Compound & Symmetry & System & Method & γ [mJ/(mol K²)] & lab value \\
\hline
YRhAuIn & Pmmm & - & PBEsol+DMFT & 4.528 & - \\
VB2 & R-3m & +1.6% uniaxial strain along [0001] & PBEsol+DMFT & 1.431 & unstrained VB2 (P6/mmm): Sommerfeld coefficient 4.83 mJ/(mol K²) \\